1. monoclinic Tl2Cu2SnBr6 (C2/m, No. 12): HSE06 computed least direct gap 2.56 eV, computed band gap with spin-orbit coupling 2.41 eV, computed least direct gap with spin-orbit coupling 2.50 eV
2. Cs2SiAs2 (Ibam), (110) surface, ending in Cs over As: r2SCAN+rVV10 (remark: The ionisation energy lies outside the usual range, so it may be wrong) surface energy 0.23 J/m²
3. rhombohedral NaAuICl (R3m, No. 160): WC hole mass (harmonic mean over directions) 1.209 m_e
4. Mg2ZnTe3 (Cc), Li on Mg's site, site 4a at 0 0.08 0, in the growth that favours it most: r2SCAN+rVV10 with HSE06 band edges (remark: further charges may be stable) formation energy with Fermi level in mid gap 0.02 eV
5. Cu4P3Se4 (P-1): r2SCAN elastic constant (C11) 93.2 GPa, elastic constant (C12) 16.7 GPa, elastic constant (C13) 19.6 GPa, elastic constant (C22) 71.6 GPa, elastic constant (C23) 32.2 GPa, elastic constant (C33) 82.3 GPa
6. cubic MnSnF6 (Fm-3m, No. 225): r2SCAN+U electrons per atom (filled shells, F 2p) 5.7, band centre from the valence band top (filled shells, F 2p) -4.25 eV
7. NaRh2H7 (Cmmm), (001) surface: r2SCAN work function 3.59 eV
8. tetragonal TlInF2 (P4mm, No. 99): r2SCAN+rVV10 mean Bader basin volume (Tl) 28.7 Å³, mean Bader basin volume (In) 24.2 Å³, mean Bader basin volume (F) 13.9 Å³
9. trigonal Ba3CaPu2O9 (P321, No. 150): r2SCAN+U largest spin moment within a sphere 2.73 μB, best other order less best altermagnet -3.5 meV per magnetic atom
10. monoclinic InAl2Ga4P4Sb3 (Cm, No. 8): PET-OMat-S+D3(BJ) (machine-learned potential) energy of formation -0.23 eV per atom
11. hexagonal Zn4InGaO7 (P6_3/mmc, No. 194), +1.2% biaxial strain in the (0001) plane: DD-r2SCANH computed smallest direct gap 3.698 eV
12. tetragonal LiGe (I4_1/amd, No. 141): r2SCAN ratio of the second-greatest to the greatest of the three principal plasma energies 1, share of sunlight that a flat surface absorbs 30 %, transmittance of daylight through a film 10 nm thick 17 %, plasmonic quality −ε1/ε2 at 633 nm 0.35, reflectance at 633 nm 67 %, contrast of the reflectance between polarisations at 633 nm 10 points
13. Nb2CrSi2 (P4/mbm): r2SCAN unscreened plasma energy of free electrons 2.74 eV, least unscreened plasma energy over polarisations 2.40 eV, lowest plasmon 20.01 eV, sunlight absorbed by an opaque piece 46 %, daylight through a 10 nm film 22 %, width of hyperbolic range 0.00 eV
14. Hf4TeSe3 (P1): PBEsol computed band gap 0.00 eV
15. orthorhombic Sr3Ag11 (Immm, No. 71): r2SCAN interband ε2 (3 eV) 3.2, interband ε2 (5 eV) 3.7
16. triclinic Mn24Co5 (P1, No. 1): r2SCAN elastic constant (C44) 55.9 GPa, elastic constant (C55) 69.2 GPa, elastic constant (C66) 65.7 GPa, elastic constant (C14) 1.2 GPa, elastic constant (C15) 1.3 GPa, elastic constant (C16) 1.8 GPa
17. Zn2P2Se6 (R-3): r2SCAN+rVV10 field gradient Vzz (Zn) -0.92 ×10²¹ V/m², field gradient's asymmetry (Zn) 0.00, quadrupole coupling size (Zn) 2.71 MHz, highest NQR line (Zn) 0.812 MHz, field gradient Vzz (P) -0.36 ×10²¹ V/m², field gradient's asymmetry (P) 0.00
18. lepidocrocite (FeO(OH)) (Cmc2_1, No. 36): r2SCAN+U+rVV10 computed non-polar reference's band gap 2.26 eV
19. K3CeY3Te8 (R-3m): r2SCAN+rVV10 energy above hull 52 meV/atom, cohesive energy 4.26 eV/atom, density 4.61 g/cm³, formation energy with spin-orbit coupling -1.581 eV/atom
20. hexagonal Lu4SnC2P (P-6m2, No. 187): PBEsol density of states within about 0.2 eV of the Fermi level 0.258 states/eV per atom, shear modulus (Hill average) 64.88 GPa, Young's modulus (Hill average) 158.8 GPa, elastic constant C11 177.4 GPa, elastic constant C12 61.85 GPa, elastic constant C13 45.08 GPa
21. Rb3LiPb4 (Cmcm): r2SCAN mean Bader basin volume (Rb) 33.7 Å³, mean Bader basin volume (Li) 4.6 Å³, mean Bader basin volume (Pb) 52.8 Å³
22. Ga4AlN4As (I-4m2), at 10 GPa: PBEsol lowest optical phonon at the zone centre (negative if imaginary) 61.10 cm⁻¹
23. hexagonal NaSrBi (P-62m, No. 189): r2SCAN+rVV10 energy above hull 0.0 meV/atom, cohesive energy 2.79 eV/atom, density 5.36 g/cm³, formation energy with spin-orbit coupling -0.900 eV/atom
24. hexagonal Rb6ScSe4 (P6_3mc, No. 186): r2SCAN+rVV10 volume 38.3 Å³ per atom